DFT results

Compound & Symmetry & System & Method & Remark & Result \\
\hline
triclinic La₄O₁₂Zr₃ & #2 & hole carriers & HSE06 + SOC & - & maximum power factor divided by relaxation time at 300 K 12 ×10¹⁰ W/(m K² s); maximum power factor divided by relaxation time at 600 K 16 ×10¹⁰ W/(m K² s); maximum power factor divided by relaxation time at 900 K 18 ×10¹⁰ W/(m K² s) \\
S₄Sc₂Zn thiospinel & - & electron transport & HSE06 + SOC & - & maximum power factor divided by relaxation time at 300 K 2.2 ×10¹⁰ W/(m K² s); maximum power factor divided by relaxation time at 600 K 6.1 ×10¹⁰ W/(m K² s); maximum power factor divided by relaxation time at 900 K 11 ×10¹⁰ W/(m K² s) \\
CuAu-ordered AlCuSe₂ & #115 & electron transport & HSE06 + SOC & - & largest ratio of power factor to scattering time at 300 K with a thermopower of at least 100 μV/K in magnitude 1.9 ×10¹⁰ W/(m K² s); largest ratio of power factor to scattering time at 600 K with a thermopower of at least 100 μV/K in magnitude 5.3 ×10¹⁰ W/(m K² s) \\
orthorhombic LiCl·H₂O & #63 & electron transport & r2SCAN + SOC & - & maximum power factor divided by relaxation time at 300 K 2.9 ×10¹⁰ W/(m K² s); maximum power factor divided by relaxation time at 600 K 8.0 ×10¹⁰ W/(m K² s); maximum power factor divided by relaxation time at 900 K 14 ×10¹⁰ W/(m K² s) \\
orthorhombic BaCaO₆Zr₂ & #44 & electron transport & r2SCAN + SOC & - & maximum power factor divided by relaxation time at 300 K 16 ×10¹⁰ W/(m K² s); maximum power factor divided by relaxation time at 600 K 50 ×10¹⁰ W/(m K² s); maximum power factor divided by relaxation time at 900 K 83 ×10¹⁰ W/(m K² s) \\
Ag2CdGeTe2Se2 & C2 & holes & r2SCAN + SOC & The undoped crystal's own electrons and holes change the coefficient by 10 μV/K or more up to 10¹⁹ per cm³ at 600 K and up to 10²⁰ at 900 K, and the second set's often at heavier doping and lower temperature too. Those values, of which some even have their sign reversed, hang on the gap, and on giving electrons and holes the same relaxation time. r2SCAN usually makes a gap too narrow. HSE06 gives these bands a gap of 0.67 eV & largest ratio of power factor to scattering time at 300 K with a thermopower of at least 100 μV/K in magnitude 7.4 ×10¹⁰ W/(m K² s) \\
hexagonal STi & #187 & hole carriers & r2SCAN + SOC & The undoped crystal's own electrons and holes change the coefficient by 10 μV/K or more up to 10²⁰ per cm³ at 300 K, up to 10²¹ at 600 K and up to 10²¹ at 900 K, and the second set's often at heavier doping and lower temperature too. Those values hang on the overlap, and on giving electrons and holes the same relaxation time. r2SCAN can close a real gap. HSE06 gives these bands no gap & maximum power factor divided by relaxation time at 300 K 5.2 ×10¹⁰ W/(m K² s); maximum power factor divided by relaxation time at 600 K 15 ×10¹⁰ W/(m K² s); maximum power factor divided by relaxation time at 900 K 25 ×10¹⁰ W/(m K² s) \\
hexagonal CaCuSb & #194 & electron transport & r2SCAN + SOC & The undoped crystal's own electrons and holes change the coefficient by 10 μV/K or more up to 10²⁰ per cm³ at 300 K, up to 10²¹ at 600 K and up to 10²¹ at 900 K, and the second set's often at heavier doping and lower temperature too. Those values hang on the overlap, and on giving electrons and holes the same relaxation time. r2SCAN can close a real gap. HSE06 gives these bands a gap of 0.11 eV & maximum power factor divided by relaxation time at 300 K 35 ×10¹⁰ W/(m K² s); maximum power factor divided by relaxation time at 600 K 87 ×10¹⁰ W/(m K² s); maximum power factor divided by relaxation time at 900 K 120 ×10¹⁰ W/(m K² s) \\
monoclinic BiNbO₄ & #15 & hole carriers & HSE06 + SOC & - & maximum power factor divided by relaxation time at 300 K 17 ×10¹⁰ W/(m K² s); maximum power factor divided by relaxation time at 600 K 37 ×10¹⁰ W/(m K² s); maximum power factor divided by relaxation time at 900 K 53 ×10¹⁰ W/(m K² s) \\
monoclinic Ag₅F₈Sc & #5 & electron transport & r2SCAN + SOC & - & maximum power factor divided by relaxation time at 300 K 3.1 ×10¹⁰ W/(m K² s); maximum power factor divided by relaxation time at 600 K 8.6 ×10¹⁰ W/(m K² s); maximum power factor divided by relaxation time at 900 K 15 ×10¹⁰ W/(m K² s) \\
monoclinic O₉P₃Sb & #9 & hole carriers & r2SCAN + SOC & The holes are so heavy that they may hop rather than move in bands, which the calculation assumes & maximum power factor divided by relaxation time at 300 K 5.7 ×10¹⁰ W/(m K² s); maximum power factor divided by relaxation time at 600 K 5.2 ×10¹⁰ W/(m K² s); maximum power factor divided by relaxation time at 900 K 4.1 ×10¹⁰ W/(m K² s) \\
monoclinic S₃SbSc & #11 & electron transport & HSE06 + SOC & - & maximum power factor divided by relaxation time at 300 K 6.7 ×10¹⁰ W/(m K² s); maximum power factor divided by relaxation time at 600 K 15 ×10¹⁰ W/(m K² s); maximum power factor divided by relaxation time at 900 K 22 ×10¹⁰ W/(m K² s) \\